| crystal | space group | case | functional | remark | surface ionisation energy [eV] |
|---|---|---|---|---|---|
| ZnTa<sub>2</sub>O<sub>6</sub>(131) slab | Pbcn | terminated by 2 O, with O and 2 O beneath, from the bulk band edges | r2SCAN meta-GGA | - | 7.68 |
| high-temperature hexagonal BaAl<sub>2</sub>O<sub>4</sub>(10-11) slab | - | terminated by a half-occupied layer of O, with O and Al beneath, from the bulk band edges | r2SCAN meta-GGA | - | 6.53 |
| C<sub>8</sub>H<sub>8</sub>DyNO<sub>9</sub>(101) slab | P-1 | O-terminated, with O and H beneath, from the bulk band edges | HSE06 hybrid DFT | 4f levels left out | 6.55 |
| Sr<sub>4</sub>O<sub>3</sub>F<sub>2</sub>(001) slab | C2/m | t<sub>film</sub> = 15.3 Å | DFT-LDA | - | 4.99 |
| Mg<sub>2</sub>Cd<sub>3</sub>Se<sub>5</sub>(1110) slab | I-4m2 | Mg<sub>2</sub>Cd<sub>3</sub>Se<sub>5</sub>-terminated, with Mg<sub>2</sub>Cd<sub>3</sub>Se<sub>5</sub> beneath, from the bulk band edges | HSE06 hybrid DFT | - | 6.48 |
| Cs3NaPt2(CN)8·3H2O | C2/c | (11-1) surface, ending in N over C, NH, Cs (out of CsC), C, H, Pt (out of PtN), half a plane of C2O2, N (out of PtN), C (out of CsC), Cs, N and H, from the bulk band edges | r2SCAN+rVV10 | - | 5.97 |
| BaSrAg<sub>2</sub>Se<sub>2</sub>F<sub>2</sub>(100) slab | P4mm | BaAgSeF-terminated, with SrAgSeF beneath, from the bulk band edges | HSE06 hybrid DFT | - | 4.24 |
| MgHgS<sub>2</sub>(001) slab | P-4m2 | - | r2SCAN meta-GGA | - | 6.30 |
| MgB9N | R-3m | (0001) surface, ending in Mg over 3 B, from the bulk band edges | r2SCAN meta-GGA | - | 5.29 |
| Cs6K3AlSb4 | P63/mmc | (0001) surface, ending in half a plane of Cs over K3AlSb3, from the bulk band edges | HSE06 hybrid DFT | - | 2.30 |
| BeCdSn2As4 | I-42m | (001) surface, ending in half a plane of BeCd over 2 As, from the bulk band edges | HSE06 hybrid DFT | - | 5.45 |
| K<sub>2</sub>PbNi(NO<sub>2</sub>)<sub>6</sub>(110) slab | Fm-3 | O-terminated, with 2 O, 2 N, O and 2 O beneath, from the bulk band edges | r2SCAN+U | - | 6.82 |
| CdMnO3 | Pnma | (121) surface | r2SCAN+U | - | 6.55 |
| CuCd<sub>2</sub>(PO<sub>4</sub>)<sub>2</sub>(100) slab | P-1 | terminated by a half-occupied layer of Cu, with O beneath, from the bulk band edges | r2SCAN meta-GGA | - | 6.73 |
| Rb<sub>2</sub>SiAs<sub>2</sub>(010) slab | Ibam | Rb-terminated, with As beneath, from the bulk band edges | r2SCAN+rVV10 | - | 2.37 |
| Ag<sub>2</sub>PdSnF<sub>8</sub>(110) slab | P-1 | t<sub>film</sub> = 11.2 Å | HSEsol | - | 7.88 |
| BaSrZn<sub>2</sub>O<sub>2</sub>Se<sub>2</sub>(10-10) slab | P3m1 | terminated by a half-occupied layer of Zn<sub>2</sub>O<sub>2</sub>, with SrSe beneath, from the bulk band edges | r2SCAN meta-GGA | - | 4.97 |
| YbBO<sub>3</sub>(010) slab | C2/c | - | r2SCAN meta-GGA | - | 6.46 |
| MgMn<sub>2</sub>(PO<sub>4</sub>)<sub>2</sub>(100) slab | P2<sub>1</sub>/c | - | r2SCAN+U | - | 6.84 |
| Li4BaBi2 | R-3m | (10-11) surface, 12.4 Å film | r2SCAN meta-GGA | - | 3.21 |
| minrecordite CaZn(CO<sub>3</sub>)<sub>2</sub>(0001) slab | - | terminated by a half-occupied layer of Zn, with CO<sub>3</sub> beneath, from the bulk band edges | r2SCAN meta-GGA | - | 6.59 |
| AgZnGaTe<sub>3</sub>(010) slab | Cm | AgZnGaTe<sub>3</sub>-terminated, with AgZnGaTe<sub>3</sub> beneath, from the bulk band edges | HSE06 hybrid DFT | - | 5.11 |
| alpha-HIO<sub>3</sub>(001) slab | - | O-terminated, with I beneath, from the bulk band edges | HSE06 hybrid DFT | - | 8.61 |
| Mg<sub>2</sub>GeO<sub>4</sub>(100) slab | Pnma | - | r2SCAN+U | - | 5.93 |